the Li-Ta-Os-Pb compound LiTaOsPb (space group #216) was studied in PET-OMat-S (machine-learned potential) (remark: without LO-TO splitting), where its maximum zone-center phonon frequency (no LO-TO splitting) equals 369 cm^-1.

vanadium boride (V2B3) (space group #63) (ε_biax = +2% in the (001) plane, all other strains zero) was studied in r2SCAN (remark: without LO-TO splitting), where its maximum zone-center phonon frequency (no LO-TO splitting) equals 902 cm^-1.